Calculations on Ra₂SrI₆ (P3̄m1, #164) with hybrid DFT (HSE06) yield a theoretical least direct gap of 4.40 eV.
With r2SCAN+rVV10, we obtain for Rb₂SiF₆ (Fm3̄m, #225) a theoretical least direct gap of 8.37 eV.
Calculations on V2(BO3)(CO3) (P2/c) with DFT (r2SCAN) yield a theoretical least direct gap of 0.13 eV.
Calculations on Na₂ZnGeS₄ (I4̄, #82) with hybrid DFT (HSE06) yield a theoretical least direct gap of 3.65 eV.
Calculations on NaLiB2O4 (R3) with DFT (r2SCAN) yield a theoretical least direct gap of 5.31 eV.
With HSEsol, we obtain for K2PdICl4 (P21/c) a theoretical least direct gap of 1.72 eV, a density of 3.18 g/cm³ and an energy above competing phases of 63 meV/atom.
With hybrid DFT (HSE06), we obtain for Ba2VSeS4 (P-1) a theoretical least direct gap of 2.05 eV.
Calculations on K₂ZnPF (P6₃/mmc, #194) with hybrid DFT (HSE06) yield a theoretical least direct gap of 2.08 eV.
With DFT (r2SCAN), we obtain for CaMgCo₂O₆ (C2/c, #15) a theoretical least direct gap of 1.14 eV.
Calculations on Na₃LaBr₆ (R3, #146) with hybrid DFT (HSE06) yield a theoretical least direct gap of 5.75 eV.
With DFT (PBE), we obtain for RbYZnTe₃ (Cmcm, #63) a theoretical least direct gap of 1.39 eV.
With hybrid DFT (HSE06), we obtain for SrMn₂Bi₂ (P3̄m1, #164) a theoretical least direct gap of 1.02 eV.
With DFT (r2SCAN), we obtain for Gd₂SnO₂Br₄ (P3̄m1, #164) a theoretical least direct gap of 2.51 eV.
With hybrid DFT (HSE06), we obtain for Ba₂HfS₄ (I4/mmm, #139) a theoretical least direct gap of 1.78 eV and a theoretical band gap with spin-orbit coupling of 1.62 eV.
Calculations on LiCaP (P6₃/mmc, #194) with hybrid DFT (HSE06) yield a theoretical least direct gap of 2.39 eV.
Calculations on MgIn2Se4 (Fd-3m) with hybrid DFT (HSE06) yield a theoretical least direct gap of 1.75 eV.